Calculated properties

Al₂Ir (Fm-3m)
functional: r2SCAN
ΔHf: -0.78 eV/atom

Hf2ZrTiN4 (P3m1)
functional: PET-OMAD-S (machine-learned potential)
ΔHf: -1.88 eV/atom

Ga₃La₂SiZn₄ (P-4m2)
functional: r2SCAN
ΔHf: -0.54 eV/atom

CoFeMn₈Pt₆ (Fmmm)
functional: PBEsol
remark: not the ground state; doubtful
ΔHf: -0.13 eV/atom

In₃O₃Sc (P-3)
functional: r2SCAN
ΔHf: -1.98 eV/atom

Sr4GeSi (R-3m)
functional: r2SCAN
ΔHf: -0.55 eV/atom

Co₃Ir (P-6m2)
functional: MACE-MPA-0 (machine-learned potential)
ΔHf: 0.06 eV/atom

B₆MgScTi (P6mm)
functional: r2SCAN
ΔHf: -0.72 eV/atom

La₃O₆Sc (Ia-3)
functional: HSE06
ΔHf: -3.50 eV/atom

AlMgSbTe (Pna2₁)
functional: HSE06
ΔHf: -0.55 eV/atom

B₂O₆PtSi (R-3)
functional: PBEsol
ΔHf: -1.85 eV/atom

Cu₂ErScTe₄ (P2/m)
functional: r2SCAN+rVV10
ΔHf: -0.96 eV/atom

AsLa₃O₃ (R-3)
functional: r2SCAN
ΔHf: -3.07 eV/atom

Sc2NiAl (P4/mmm)
functional: r2SCAN
ΔHf: -0.47 eV/atom

Ru₂VZn (Fm-3m)
functional: HSE06
ΔHf: -0.36 eV/atom

CaIn₂Sn₈Sr (C2/m)
functional: r2SCAN
ΔHf: -0.24 eV/atom

Mg2AlBiO6 (R3)
functional: LDA
remark: doubtful: it includes the strain energy of another functional's geometry
ΔHf: -2.54 eV/atom

F₆In₂MgZn (Fm-3m)
functional: SevenNet-l3i5 (machine-learned potential)
ΔHf: -2.44 eV/atom

AuBiPt (F-43m)
functional: r2SCAN
ΔHf: -0.09 eV/atom

AgCoCu₂F₈ (P1)
functional: r2SCAN+U+rVV10
ΔHf: -1.77 eV/atom

Al₅Mn (C2/m)
functional: r2SCAN
ΔHf: -0.11 eV/atom

Rh2Cu5 (C2/c)
functional: r2SCAN
ΔHf: 0.06 eV/atom

In₂Nb₃S₆ (R32)
functional: r2SCAN+rVV10
ΔHf: -1.11 eV/atom

Cu₇Si (Fm-3m)
functional: WC
ΔHf: -0.06 eV/atom

Ca2RhAg (P4/mmm)
functional: r2SCAN
ΔHf: -0.28 eV/atom

Sr2ScTaO6 (I4/m)
functional: r2SCAN
ΔHf: -3.51 eV/atom

SrFeSiO4 (P1)
functional: r2SCAN+U
ΔHf: -2.75 eV/atom

Al₄NbTa₃V₄ (Pmm2)
functional: BEEF-vdW
ΔHf: -0.22 eV/atom

Sc2GaAs (Cmcm)
functional: r2SCAN
ΔHf: -1.13 eV/atom

CaPtLi2 (P4/mmm)
functional: HSE06
ΔHf: -0.40 eV/atom

RhRuTi₂ (Fm-3m)
functional: r2SCAN
ΔHf: -0.80 eV/atom

MoWIr4In2 (P4/mmm)
functional: PBEsol
ΔHf: -0.22 eV/atom